First-principles data

Compound & Space group & Method & Result \\
\hline
Pd5AuGe & P4/mmm & r²SCAN & Ge 4p orbital occupancy per atom 2.5; Ge 4p-band center vs. E$_F$ (occupied states) -4.36 eV \\
BiO$_6$OsSr & P-31c, No. 163 & r²SCAN & O 2p orbital occupancy per atom 4.9; O 2p-band center vs. E$_F$ (occupied states) -3.70 eV \\
6H-Ba$_3$Ir$_2$O$_9$Sm & - & r²SCAN & O 2p orbital occupancy per atom 5.0; O 2p-band center vs. E$_F$ (occupied states) -3.53 eV \\
AgNTi$_3$ & Cmcm, No. 63 & r²SCAN & Ti 3d orbital occupancy per atom 2.8; Ti 3d-band center vs. E$_F$ (occupied states) -1.83 eV; Ag 4d orbital occupancy per atom 9.7; Ag 4d-band center vs. E$_F$ (occupied states) -5.45 eV; N 2p orbital occupancy per atom 4.2; N 2p-band center vs. E$_F$ (occupied states) -5.35 eV \\
lead bismuth oxyiodide & Cmcm, No. 63 & r²SCAN & Bi 6p orbital occupancy per atom 1.5; centroid of the occupied Bi 6p PDOS (E$_{VBM}$ = 0) -3.43 eV; O 2p orbital occupancy per atom 5.0; centroid of the occupied O 2p PDOS (E$_{VBM}$ = 0) -2.67 eV; I 5p orbital occupancy per atom 5.4; centroid of the occupied I 5p PDOS (E$_{VBM}$ = 0) -1.22 eV \\
HfSSe & P2$_1$/m, No. 11 & r²SCAN+rVV10 & Hf 5d orbital occupancy per atom 2.6; Se 4p orbital occupancy per atom 4.5; centroid of the occupied Se 4p PDOS (E$_{VBM}$ = 0) -2.31 eV; S 3p orbital occupancy per atom 4.6; centroid of the occupied S 3p PDOS (E$_{VBM}$ = 0) -2.92 eV \\
CaNb2Ru3 & P4/mmm & r²SCAN & Nb 4d orbital occupancy per atom 4.0; Nb 4d-band center vs. E$_F$ (occupied states) -3.47 eV; Ru 4d orbital occupancy per atom 7.4; Ru 4d-band center vs. E$_F$ (occupied states) -2.85 eV \\
HfSc$_2$Zr & R3m, No. 160 & r²SCAN & Sc 3d orbital occupancy per atom 1.8; Sc 3d-band center vs. E$_F$ (occupied states) -1.09 eV; Hf 5d orbital occupancy per atom 3.1; Hf 5d-band center vs. E$_F$ (occupied states) -1.29 eV; Zr 4d orbital occupancy per atom 3.2; Zr 4d-band center vs. E$_F$ (occupied states) -1.21 eV \\
MnPrSi & P4/nmm, No. 129 & r²SCAN & Pr 5d orbital occupancy per atom 2.3; Pr 5d-band center vs. E$_F$ (occupied states) -2.08 eV; Mn 3d orbital occupancy per atom 5.5; Mn 3d-band center vs. E$_F$ (occupied states) -3.39 eV; Si 3p orbital occupancy per atom 3.3; Si 3p-band center vs. E$_F$ (occupied states) -2.69 eV \\
ScIr6Ga5 & Cmmm & r²SCAN & Ga 4p orbital occupancy per atom 2.2; Ga 4p-band center vs. E$_F$ (occupied states) -5.47 eV \\
Ruddlesden–Popper Li$_2$Nb$_2$O$_7$Sr & Cmcm, No. 63 & r²SCAN & Nb 4d orbital occupancy per atom 2.5; centroid of the occupied Nb 4d PDOS (E$_{VBM}$ = 0) -3.64 eV; O 2p orbital occupancy per atom 5.0; centroid of the occupied O 2p PDOS (E$_{VBM}$ = 0) -2.11 eV \\
AgSn3Se4 & Cmmm & r²SCAN+rVV10 & Ag 4d orbital occupancy per atom 9.8; Ag 4d-band center vs. E$_F$ (occupied states) -3.94 eV; Sn 5s orbital occupancy per atom 1.8; Sn 5s-band center vs. E$_F$ (occupied states) -6.20 eV; Sn 5p orbital occupancy per atom 1.8; Se 4p orbital occupancy per atom 4.5 \\